| formula | space group | method | remark | result |
|---|---|---|---|---|
| Cd₂BaRb₂S₄ | C2/m | HSE06 | - | unit-cell volume 565.4 Å³; number of atoms in the cell 18 |
| Co3PtSi4 | R3 | GFN1-xTB (tight binding) | - | volume of the unit cell (hexagonal axes, 24 atoms) 301.8 Å³ |
| PdNiSr₆Ca₂ | Amm2 | LDA | - | unit cell volume 737.5 Å³; number of formula units Z 2 |
| Cd₄S₂SeTe | P4mm | optB86b-vdW | - | conventional cell volume 190.7 Å³; number of formula units Z 1 |
| ordered Ba₂IrAl₀.₅Ga₀.₅ | Pm | HSE06 | - | cell volume V (8 atoms) 300.5 Å³; volume per atom 37.57 Å³ |
| luzonite Al₀.₂₅Ga₀.₇₅As | P4̄3m | GFN1-xTB (tight binding) | - | cell volume 186.9 Å³; number of atoms in the cell 8 |
| Bi₂BaO₄ | C2/m | r2SCAN+D3(BJ) | - | volume of the unit cell (Z = 4) 535.1 Å³ |
| GaSiO₂ | P1 | r2SCAN | - | volume of the unit cell (Z = 20) 1210 Å³ |
| In₂Al₄P₂As₃Sb | Cm | PET-MAD-S 1.6 (machine-learned potential) | - | cell volume (Z = 2) 595.2 Å³ |
| Ti4Ni3Rh2 | C2/m | r2SCAN | - | conventional cell volume 244.4 Å³; number of atoms in the cell 18; volume per atom 13.58 Å³ |
| Nb₃HfSi₂C₆ | P3m1 | r2SCAN | - | conventional cell volume 158.3 Å³; number of atoms in the cell 12 |
| NaReF6 | Fm-3m | SCAN+rVV10 | - | unit cell volume (32 atoms) 553.5 Å³ |
| Hf4AlPb | I422 | HSE06 | - | cell volume V 260.1 Å³; number of formula units Z 2 |
| ScTe | P6̄m2 | r2SCAN+rVV10 | - | volume of the unit cell 50.58 Å³; number of atoms in the cell 2 |
| KRbAs₂S₄ | C2 | r2SCAN+rVV10 | - | volume of the conventional unit cell 465.8 Å³; number of formula units Z 2; volume per atom 29.11 Å³ |
| ThMgCu₂Se₄ | P3̄m1 | r2SCAN | - | volume of the unit cell (Z = 1) 186.5 Å³; volume per atom 23.31 Å³ |
| Ru₂WTiN₂ | P4mm | LDA | - | unit-cell volume (Z = 1) 69.11 Å³ |
| Zn₄GeSe₅ | I4 | PBEsol | - | unit cell volume (Z = 2) 400.3 Å³ |
| Mo2Ni3P | P63/mmc | PBEsol | - | conventional cell volume (12 atoms) 140.0 Å³ |
| Ir₂HfB₂ | I4/mmm | BEEF-vdW | - | volume of the unit cell 124.7 Å³; number of formula units Z 2; volume per atom 12.47 Å³ |
| MoWS₄ | P3̄m1 | GFN1-xTB (tight binding) | doubtful: it relaxed to a cell whose proportions differ from the given one's by over 8% | unit cell volume 207.5 Å³; number of formula units Z 2 |
| A15 PbNb₃ | Pm3̄n | PBE | - | volume of the conventional unit cell 155.0 Å³; number of atoms in the cell 8 |
| KSb₅S₈ | Pc | SCAN | - | cell volume 1486 Å³; number of atoms in the cell 56; volume per atom 26.53 Å³ |
| SnCd₄Se₅ | I4/mmm | LDA | - | cell volume 451.3 Å³; number of atoms in the cell 20 |
| C₈H₁₂S₄ | P1̄ | PET-OMat-S+D3(BJ) (machine-learned potential) | - | cell volume (Z = 1) 254.3 Å³; volume per atom 10.60 Å³ |
| TiZr₂NbO₈ | I4̄ | WC | - | volume of the conventional unit cell (Z = 2) 260.3 Å³ |
| Cu2Al | I4/mmm | r2SCAN | - | unit cell volume 73.56 Å³; number of atoms in the cell 6 |
| VBiO₄ | P2₁/m | r2SCAN+D4 | - | unit cell volume (12 atoms) 175.9 Å³ |
| Zn4Hg4SeSTe6 | Cm | PET-OMAD-S (machine-learned potential) | - | volume of the conventional unit cell 936.4 Å³; number of atoms in the cell 32 |
| hcp Sn | P63/mmc | PBE+D3(BJ) | - | cell volume 53.05 Å³; number of atoms in the cell 2; volume per atom 26.52 Å³ |
| Sr3Mn2O7 | I4/mmm | r2SCAN | - | unit-cell volume 288.0 Å³; number of atoms in the cell 24 |
| ZrNBr | Pmmn | r2SCAN | - | conventional cell volume 134.6 Å³; number of formula units Z 2 |